[r2SCAN + SOC] monoclinic ordered Hf0.5Ti0.5O2 (space group P2/c, no. 13), electrons as charge carriers: Seebeck coefficient at 900 K and a carrier concentration of 1e+18 cm⁻³ = -841 μV K⁻¹, Seebeck coefficient at 900 K and a carrier concentration of 1e+19 cm⁻³ = -643 μV K⁻¹, Seebeck coefficient at 900 K and a carrier concentration of 1e+20 cm⁻³ = -445 μV K⁻¹, Seebeck coefficient at 900 K and a carrier concentration of 1e+21 cm⁻³ = -248 μV K⁻¹
[HSE06 + SOC] SrSnTa2O7 (space group I-4m2), holes: Seebeck coefficient at 900 K and a carrier concentration of 1e+18 cm⁻³ = 631 μV K⁻¹, Seebeck coefficient at 900 K and a carrier concentration of 1e+19 cm⁻³ = 436 μV K⁻¹, Seebeck coefficient at 900 K and a carrier concentration of 1e+20 cm⁻³ = 238 μV K⁻¹, Seebeck coefficient at 900 K and a carrier concentration of 1e+21 cm⁻³ = 60 μV K⁻¹
[r2SCAN + SOC] tetragonal Ba2 Se2 Te1 (space group I4/mmm, no. 139), holes: Seebeck coefficient at 900 K and a carrier concentration of 1e+18 cm⁻³ = 731 μV K⁻¹, Seebeck coefficient at 900 K and a carrier concentration of 1e+19 cm⁻³ = 534 μV K⁻¹, Seebeck coefficient at 900 K and a carrier concentration of 1e+20 cm⁻³ = 336 μV K⁻¹, Seebeck coefficient at 900 K and a carrier concentration of 1e+21 cm⁻³ = 141 μV K⁻¹
[HSE06 + SOC] monoclinic B1 Ga3 N4 (space group Cm, no. 8), holes: Seebeck coefficient at 900 K and a carrier concentration of 1e+18 cm⁻³ = 680 μV K⁻¹, Seebeck coefficient at 900 K and a carrier concentration of 1e+19 cm⁻³ = 482 μV K⁻¹, Seebeck coefficient at 900 K and a carrier concentration of 1e+20 cm⁻³ = 293 μV K⁻¹, Seebeck coefficient at 900 K and a carrier concentration of 1e+21 cm⁻³ = 156 μV K⁻¹
[r2SCAN + SOC] orthorhombic Be1 O4 Y2 (space group Pnma, no. 62), holes: Seebeck coefficient at 900 K and a carrier concentration of 1e+18 cm⁻³ = 803 μV K⁻¹, Seebeck coefficient at 900 K and a carrier concentration of 1e+19 cm⁻³ = 605 μV K⁻¹, Seebeck coefficient at 900 K and a carrier concentration of 1e+20 cm⁻³ = 407 μV K⁻¹, Seebeck coefficient at 900 K and a carrier concentration of 1e+21 cm⁻³ = 218 μV K⁻¹
[HSE06 + SOC] monoclinic Ba1 Mg1 O7 Si2 Sr1 (space group P2_1, no. 4), holes (remark: The holes are so heavy that they may hop rather than move in bands, which the calculation assumes): Seebeck coefficient at 900 K and a carrier concentration of 1e+18 cm⁻³ = 851 μV K⁻¹, Seebeck coefficient at 900 K and a carrier concentration of 1e+19 cm⁻³ = 652 μV K⁻¹, Seebeck coefficient at 900 K and a carrier concentration of 1e+20 cm⁻³ = 454 μV K⁻¹, Seebeck coefficient at 900 K and a carrier concentration of 1e+21 cm⁻³ = 255 μV K⁻¹
[r2SCAN + SOC] SrY2F8 (space group C2/m), electrons: Seebeck coefficient at 900 K and a carrier concentration of 1e+18 cm⁻³ = -661 μV K⁻¹, Seebeck coefficient at 900 K and a carrier concentration of 1e+19 cm⁻³ = -463 μV K⁻¹, Seebeck coefficient at 900 K and a carrier concentration of 1e+20 cm⁻³ = -270 μV K⁻¹, Seebeck coefficient at 900 K and a carrier concentration of 1e+21 cm⁻³ = -112 μV K⁻¹
[r2SCAN + SOC] tetragonal Ba1 Ge2 Rh2 (space group I4/mmm, no. 139), holes (remark: The undoped crystal's own electrons and holes change the coefficient by 10 μV/K or more up to 10²¹ per cm³ at 300 K, up to 10²¹ at 600 K and up to 10²¹ at 900 K, and the second set's often at heavier doping and lower temperature too. Those values, of which some even have their sign reversed, hang on the overlap, and on giving electrons and holes the same relaxation time. HSE06 gives these bands no gap): Seebeck coefficient at 900 K and a carrier concentration of 1e+18 cm⁻³ = -5 μV K⁻¹, Seebeck coefficient at 900 K and a carrier concentration of 1e+19 cm⁻³ = -4 μV K⁻¹, Seebeck coefficient at 900 K and a carrier concentration of 1e+20 cm⁻³ = -4 μV K⁻¹, Seebeck coefficient at 900 K and a carrier concentration of 1e+21 cm⁻³ = 2 μV K⁻¹
[r2SCAN + SOC] trigonal Bi4 Mg5 Sr1 (space group P-3m1, no. 164), electrons as charge carriers (remark: The undoped crystal's own electrons and holes change the coefficient by 10 μV/K or more up to 10¹⁹ per cm³ at 300 K, up to 10²⁰ at 600 K and up to 10²⁰ at 900 K, and the second set's often at heavier doping and lower temperature too. Those values hang on the gap, and on giving electrons and holes the same relaxation time. r2SCAN usually makes a gap too narrow. HSE06 gives these bands no gap): Seebeck coefficient at 900 K and a carrier concentration of 1e+18 cm⁻³ = -84 μV K⁻¹, Seebeck coefficient at 900 K and a carrier concentration of 1e+19 cm⁻³ = -100 μV K⁻¹, Seebeck coefficient at 900 K and a carrier concentration of 1e+20 cm⁻³ = -170 μV K⁻¹, Seebeck coefficient at 900 K and a carrier concentration of 1e+21 cm⁻³ = -61 μV K⁻¹
[HSE06 + SOC] antiperovskite Rb3AuO (space group Pm-3m, no. 221), holes: Seebeck coefficient at 900 K and a carrier concentration of 1e+18 cm⁻³ = -55 μV K⁻¹, Seebeck coefficient at 900 K and a carrier concentration of 1e+19 cm⁻³ = 591 μV K⁻¹, Seebeck coefficient at 900 K and a carrier concentration of 1e+20 cm⁻³ = 451 μV K⁻¹, Seebeck coefficient at 900 K and a carrier concentration of 1e+21 cm⁻³ = 253 μV K⁻¹
[HSE06 + SOC] normal spinel Mg2TiO4, electrons as charge carriers (remark: The electrons are so heavy that they may hop rather than move in bands, which the calculation assumes): Seebeck coefficient at 900 K and a carrier concentration of 1e+18 cm⁻³ = -930 μV K⁻¹, Seebeck coefficient at 900 K and a carrier concentration of 1e+19 cm⁻³ = -732 μV K⁻¹, Seebeck coefficient at 900 K and a carrier concentration of 1e+20 cm⁻³ = -534 μV K⁻¹, Seebeck coefficient at 900 K and a carrier concentration of 1e+21 cm⁻³ = -335 μV K⁻¹
[HSE06 + SOC] Ag2TeS (space group Cmc21), electrons: Seebeck coefficient at 900 K and a carrier concentration of 1e+18 cm⁻³ = -55 μV K⁻¹, Seebeck coefficient at 900 K and a carrier concentration of 1e+19 cm⁻³ = -60 μV K⁻¹, Seebeck coefficient at 900 K and a carrier concentration of 1e+20 cm⁻³ = -99 μV K⁻¹, Seebeck coefficient at 900 K and a carrier concentration of 1e+21 cm⁻³ = -65 μV K⁻¹
[r2SCAN + SOC] orthorhombic Ba1 La2 O4 (space group Cmcm, no. 63), electrons as charge carriers: Seebeck coefficient at 900 K and a carrier concentration of 1e+18 cm⁻³ = -606 μV K⁻¹, Seebeck coefficient at 900 K and a carrier concentration of 1e+19 cm⁻³ = -408 μV K⁻¹, Seebeck coefficient at 900 K and a carrier concentration of 1e+20 cm⁻³ = -217 μV K⁻¹, Seebeck coefficient at 900 K and a carrier concentration of 1e+21 cm⁻³ = -72 μV K⁻¹
[HSE06 + SOC] tetragonal Ca2 Nb3 O10 Rb1 (space group P4/mmm, no. 123), holes: Seebeck coefficient at 900 K and a carrier concentration of 1e+18 cm⁻³ = 809 μV K⁻¹, Seebeck coefficient at 900 K and a carrier concentration of 1e+19 cm⁻³ = 611 μV K⁻¹, Seebeck coefficient at 900 K and a carrier concentration of 1e+20 cm⁻³ = 412 μV K⁻¹, Seebeck coefficient at 900 K and a carrier concentration of 1e+21 cm⁻³ = 210 μV K⁻¹
[HSE06 + SOC] triclinic Ba1 F7 P1 (space group P-1, no. 2), holes: Seebeck coefficient at 900 K and a carrier concentration of 1e+18 cm⁻³ = 762 μV K⁻¹, Seebeck coefficient at 900 K and a carrier concentration of 1e+19 cm⁻³ = 564 μV K⁻¹, Seebeck coefficient at 900 K and a carrier concentration of 1e+20 cm⁻³ = 365 μV K⁻¹, Seebeck coefficient at 900 K and a carrier concentration of 1e+21 cm⁻³ = 161 μV K⁻¹
[HSE06 + SOC] hexagonal Ca2 Cu1 Mg2 P3 (space group P6_3/mmc, no. 194), holes: Seebeck coefficient at 900 K and a carrier concentration of 1e+18 cm⁻³ = 597 μV K⁻¹, Seebeck coefficient at 900 K and a carrier concentration of 1e+19 cm⁻³ = 409 μV K⁻¹, Seebeck coefficient at 900 K and a carrier concentration of 1e+20 cm⁻³ = 212 μV K⁻¹, Seebeck coefficient at 900 K and a carrier concentration of 1e+21 cm⁻³ = 43 μV K⁻¹
[r2SCAN + SOC] tetragonal O7 Sn2 Sr3 (space group I4/mmm, no. 139), electrons as charge carriers: Seebeck coefficient at 900 K and a carrier concentration of 1e+18 cm⁻³ = -506 μV K⁻¹, Seebeck coefficient at 900 K and a carrier concentration of 1e+19 cm⁻³ = -310 μV K⁻¹, Seebeck coefficient at 900 K and a carrier concentration of 1e+20 cm⁻³ = -135 μV K⁻¹
[HSE06 + SOC] Sr3Cu2Sc2O5S2 (space group I4/mmm), holes: Seebeck coefficient at 900 K and a carrier concentration of 1e+18 cm⁻³ = 717 μV K⁻¹, Seebeck coefficient at 900 K and a carrier concentration of 1e+19 cm⁻³ = 519 μV K⁻¹, Seebeck coefficient at 900 K and a carrier concentration of 1e+20 cm⁻³ = 320 μV K⁻¹, Seebeck coefficient at 900 K and a carrier concentration of 1e+21 cm⁻³ = 128 μV K⁻¹
[r2SCAN + SOC] monoclinic Hf1 Mg1 N4 Sc2 (space group P2/m, no. 10), electrons as charge carriers (remark: The undoped crystal's own electrons and holes change the coefficient by 10 μV/K or more up to 10¹⁸ per cm³ at 300 K, up to 10¹⁹ at 600 K and up to 10²⁰ at 900 K, and the second set's often at heavier doping and lower temperature too. Those values hang on the gap, and on giving electrons and holes the same relaxation time. r2SCAN usually makes a gap too narrow. HSE06 gives these bands a gap of 0.72 eV): Seebeck coefficient at 900 K and a carrier concentration of 1e+18 cm⁻³ = -89 μV K⁻¹, Seebeck coefficient at 900 K and a carrier concentration of 1e+19 cm⁻³ = -114 μV K⁻¹, Seebeck coefficient at 900 K and a carrier concentration of 1e+20 cm⁻³ = -152 μV K⁻¹
[HSE06 + SOC] triclinic Ba3 O6 W1 (space group P-1, no. 2), holes: Seebeck coefficient at 900 K and a carrier concentration of 1e+18 cm⁻³ = 804 μV K⁻¹, Seebeck coefficient at 900 K and a carrier concentration of 1e+19 cm⁻³ = 605 μV K⁻¹, Seebeck coefficient at 900 K and a carrier concentration of 1e+20 cm⁻³ = 407 μV K⁻¹, Seebeck coefficient at 900 K and a carrier concentration of 1e+21 cm⁻³ = 209 μV K⁻¹
[HSE06] tetragonal F1 S1 Tb1 (space group P4/nmm, no. 129), electrons as charge carriers: Seebeck coefficient at 900 K and a carrier concentration of 1e+18 cm⁻³ = -522 μV K⁻¹, Seebeck coefficient at 900 K and a carrier concentration of 1e+19 cm⁻³ = -325 μV K⁻¹, Seebeck coefficient at 900 K and a carrier concentration of 1e+20 cm⁻³ = -145 μV K⁻¹
[HSE06 + SOC] orthorhombic As1 Ca1 P1 Sr1 Zn1 (space group Cmc2_1, no. 36), electrons as charge carriers: Seebeck coefficient at 900 K and a carrier concentration of 1e+18 cm⁻³ = -547 μV K⁻¹, Seebeck coefficient at 900 K and a carrier concentration of 1e+19 cm⁻³ = -351 μV K⁻¹, Seebeck coefficient at 900 K and a carrier concentration of 1e+20 cm⁻³ = -172 μV K⁻¹, Seebeck coefficient at 900 K and a carrier concentration of 1e+21 cm⁻³ = -73 μV K⁻¹
[HSE06 + SOC] monoclinic C1 Cs3 O8 V1 (space group Cm, no. 8), holes (remark: The holes are so heavy that they may hop rather than move in bands, which the calculation assumes): Seebeck coefficient at 900 K and a carrier concentration of 1e+18 cm⁻³ = 790 μV K⁻¹, Seebeck coefficient at 900 K and a carrier concentration of 1e+19 cm⁻³ = 592 μV K⁻¹, Seebeck coefficient at 900 K and a carrier concentration of 1e+20 cm⁻³ = 393 μV K⁻¹, Seebeck coefficient at 900 K and a carrier concentration of 1e+21 cm⁻³ = 187 μV K⁻¹
[HSE06 + SOC] orthorhombic As1 Ir1 S1 (space group Pca2_1, no. 29), electrons as charge carriers: Seebeck coefficient at 900 K and a carrier concentration of 1e+18 cm⁻³ = -586 μV K⁻¹, Seebeck coefficient at 900 K and a carrier concentration of 1e+19 cm⁻³ = -389 μV K⁻¹, Seebeck coefficient at 900 K and a carrier concentration of 1e+20 cm⁻³ = -204 μV K⁻¹, Seebeck coefficient at 900 K and a carrier concentration of 1e+21 cm⁻³ = -101 μV K⁻¹
[HSE06 + SOC] tetragonal ordered AlAs0.5P0.5 (space group P-4m2, no. 115), holes: Seebeck coefficient at 900 K and a carrier concentration of 1e+18 cm⁻³ = 706 μV K⁻¹, Seebeck coefficient at 900 K and a carrier concentration of 1e+19 cm⁻³ = 508 μV K⁻¹, Seebeck coefficient at 900 K and a carrier concentration of 1e+20 cm⁻³ = 314 μV K⁻¹, Seebeck coefficient at 900 K and a carrier concentration of 1e+21 cm⁻³ = 146 μV K⁻¹
[HSE06 + SOC] alpha-SnS (space group Pnma, no. 62), electrons as charge carriers: Seebeck coefficient at 900 K and a carrier concentration of 1e+18 cm⁻³ = -332 μV K⁻¹, Seebeck coefficient at 900 K and a carrier concentration of 1e+19 cm⁻³ = -295 μV K⁻¹, Seebeck coefficient at 900 K and a carrier concentration of 1e+20 cm⁻³ = -130 μV K⁻¹
[HSE06 + SOC] La3YZr4O14 (space group R-3m), electrons: Seebeck coefficient at 900 K and a carrier concentration of 1e+18 cm⁻³ = -613 μV K⁻¹, Seebeck coefficient at 900 K and a carrier concentration of 1e+19 cm⁻³ = -416 μV K⁻¹, Seebeck coefficient at 900 K and a carrier concentration of 1e+20 cm⁻³ = -224 μV K⁻¹, Seebeck coefficient at 900 K and a carrier concentration of 1e+21 cm⁻³ = -64 μV K⁻¹
[r2SCAN + SOC] monoclinic O5 Pb3 Ti1 (space group P2_1, no. 4), electrons as charge carriers: Seebeck coefficient at 900 K and a carrier concentration of 1e+18 cm⁻³ = -730 μV K⁻¹, Seebeck coefficient at 900 K and a carrier concentration of 1e+19 cm⁻³ = -531 μV K⁻¹, Seebeck coefficient at 900 K and a carrier concentration of 1e+20 cm⁻³ = -334 μV K⁻¹, Seebeck coefficient at 900 K and a carrier concentration of 1e+21 cm⁻³ = -140 μV K⁻¹
[r2SCAN + SOC] monoclinic Bi2 O2 Se3 Sr2 (space group C2/m, no. 12), electrons as charge carriers (remark: The undoped crystal's own electrons and holes change the coefficient by 10 μV/K or more up to 10¹⁸ per cm³ at 900 K, and the second set's often at heavier doping and lower temperature too. Those values hang on the gap, and on giving electrons and holes the same relaxation time. r2SCAN usually makes a gap too narrow. HSE06 gives these bands a gap of 1.24 eV): Seebeck coefficient at 900 K and a carrier concentration of 1e+18 cm⁻³ = -577 μV K⁻¹, Seebeck coefficient at 900 K and a carrier concentration of 1e+19 cm⁻³ = -475 μV K⁻¹, Seebeck coefficient at 900 K and a carrier concentration of 1e+20 cm⁻³ = -280 μV K⁻¹, Seebeck coefficient at 900 K and a carrier concentration of 1e+21 cm⁻³ = -103 μV K⁻¹
[HSE06 + SOC] monoclinic S5 Ta1 (space group P2_1/m, no. 11), holes: Seebeck coefficient at 900 K and a carrier concentration of 1e+18 cm⁻³ = -15 μV K⁻¹, Seebeck coefficient at 900 K and a carrier concentration of 1e+19 cm⁻³ = -15 μV K⁻¹, Seebeck coefficient at 900 K and a carrier concentration of 1e+20 cm⁻³ = -16 μV K⁻¹, Seebeck coefficient at 900 K and a carrier concentration of 1e+21 cm⁻³ = -19 μV K⁻¹
[r2SCAN + SOC] monoclinic C1 Mg1 Na3 O7 P1 (space group P2_1/m, no. 11), electrons as charge carriers: Seebeck coefficient at 900 K and a carrier concentration of 1e+18 cm⁻³ = -572 μV K⁻¹, Seebeck coefficient at 900 K and a carrier concentration of 1e+19 cm⁻³ = -375 μV K⁻¹, Seebeck coefficient at 900 K and a carrier concentration of 1e+20 cm⁻³ = -187 μV K⁻¹, Seebeck coefficient at 900 K and a carrier concentration of 1e+21 cm⁻³ = -49 μV K⁻¹
[HSE06 + SOC] tetragonal Cu2 Ge1 Te4 Zn1 (space group I-42m, no. 121), holes: Seebeck coefficient at 900 K and a carrier concentration of 1e+18 cm⁻³ = -35 μV K⁻¹, Seebeck coefficient at 900 K and a carrier concentration of 1e+19 cm⁻³ = 73 μV K⁻¹, Seebeck coefficient at 900 K and a carrier concentration of 1e+20 cm⁻³ = 189 μV K⁻¹, Seebeck coefficient at 900 K and a carrier concentration of 1e+21 cm⁻³ = 80 μV K⁻¹